Computed values

## lutetium manganese carbide Lu5Mn6C9 [I-43m]
DFT-r2SCAN results
formation energy: -0.31 eV/atom

## Th [Fm-3m]
r2SCAN+rVV10 results
formation energy: 0.00 eV/atom